Calculations on Cs2Mg3ScF12 (space group R-3m) with DFT-r2SCAN yield a N_3d(E_F) of Sc in states/(eV·Sc atom) of 0.008 and a N_2p(E_F) of F in states/(eV·F atom) of 0.69.
With r2SCAN+rVV10, we obtain for Sr2CeHfAs4 (space group P2/m) a calculated smallest valence-to-conduction band separation at the same k-point of 0.35 eV and a calculated E_g (with SOC) of 0.31 eV.
With r2SCAN+rVV10, we obtain for C6H22N4OS3Sn (space group P-1) an EFG tensor eigenvalue V_zz for Sn of -13.7 ×10²¹ V/m², a tin electric field gradient (EFG) asymmetry parameter of 0.88, an EFG tensor eigenvalue V_zz for O of -14.2 ×10²¹ V/m², an oxygen electric field gradient (EFG) asymmetry parameter of 0.83, a magnitude of the O quadrupole coupling constant of 8.81 MHz and a position of the highest-frequency peak in the oxygen NQR spectrum of 2.40 MHz.
Calculations on La5SbS4 (space group Immm) with r2SCAN+rVV10 yield a real part of the dielectric constant at a wavelength of 633 nm of 0.88 and an Im(ε) at 633 nm of 3.0.
With DFT-r2SCAN, we obtain for a dilute Si impurity in L12 Cu3Al (remark: it replaces Al; with a chemical potential of -0.61 eV for the replaced atom) an impurity solution energy relative to its pure element of -0.01 eV.
Calculations on CuMnSbS4 (space group Imma) (at 600 K) with DFT-r2SCAN yield a third-order anharmonic force in classically sampled thermal configurations as a percent of the harmonic force of 30, a percent of heat-carrying phonon scattering due to four-phonon processes of 12 and a coherence contribution to lattice thermal conductivity in percent of 15.
Calculations on C at the O position in AgIn(SO4)2 (space group C2/m) (site 4i at 0.25 0 0.44) with DFT-HSE06 (remark: further charges may be stable) yield a trap level E_t − E_v (0/2+) of 1.53 eV, a trap depth E_c − E_t (0/2+) of 2.78 eV, an acceptor ionization energy (1-/0) of 3.17 eV, a trap depth E_c − E_t (1-/0) of 1.14 eV, a trap level E_t − E_v (2-/1-) of 3.23 eV and a trap depth E_c − E_t (2-/1-) of 1.08 eV.
Calculations on La12MgCo6 (space group Im-3) with DFT-r2SCAN yield a nearest-neighbour Co–Co distance of 2.26 Å, a nearest-neighbour bond length d(La–Co) of 2.78 Å and a nearest-neighbour bond length d(La–Mg) of 3.77 Å.
Calculations on the orthorhombic Sc2Se3(001)/trigonal SnS2(0001) interface with r2SCAN+rVV10 with HSE06 band edges yield a valence band offset (Sc2Se3 relative to SnS2) of 1.97 eV and a conduction band offset (Sc2Se3 relative to SnS2) of 0.94 eV.
With HSE06+SOC, we obtain for CB electrons in ScSbO4 (space group Cmmm) a thermoelectric power at 900 K and a carrier density of 1e+18 cm⁻³ of -514 μV/K, a thermoelectric power at 900 K and a carrier density of 1e+19 cm⁻³ of -318 μV/K and a thermoelectric power at 900 K and a carrier density of 1e+20 cm⁻³ of -142 μV/K.
With DFT-r2SCAN, we obtain for Cu5Zn2Ge (space group I4/mmm) a germanium 4p occupation number per atom of 3.5 and a germanium 4p band centre (filled states only, Fermi level at zero) of -4.29 eV.
Calculations on LaScIn2O6 (space group R-3) (+1.6% uniaxial strain along [11-20], other dimensions held) with DFT-r2SCAN yield a lowest zone-center optical phonon frequency (negative if imaginary) of 102.1 cm-1, an ε_∞ (isotropic average) of 3.892 and an isotropically averaged refractive index n(λ → ∞) of 1.973.
Calculations on MgAuO2 (space group P-1) with DFT-r2SCAN yield a second-order elastic constant C24 of 29.5 GPa, a second-order elastic constant C25 of -22.7 GPa, a second-order elastic constant C26 of -29.8 GPa, a second-order elastic constant C34 of 23.3 GPa, a second-order elastic constant C35 of -15.0 GPa and a second-order elastic constant C36 of -34.1 GPa.
With DFT-r2SCAN, we obtain for Ca2MgAg4Zn3 (space group P-4m2) an absorption cross section per particle volume (C_abs/V) for a small sphere immersed in water, 400 to 700 nm of 26 μm²/μm³ and an absorption cross section per particle volume (C_abs/V) for a small sphere immersed in water, 700 to 1350 nm of 2.2 μm²/μm³.
With DFT-HSE06, we obtain for BaSrLi2S2F2 (space group P4mm) a calculated band gap of 4.58 eV.
Calculations on a two-dimensional crystal of Sb2S3 with HSE03 yield a calculated width of the largest electronic gap close to E_F of 1.857 eV and a calculated HOMO-LUMO energy gap ΔE_HL of 1.857 eV.